Computed values

r2SCAN meta-GGA predicts that Y$_{3}$Ni$_{6}$Al$_{2}$ (Im-3m) has a phonon energy below which half of the resistivity at 77 K lies of 16 meV.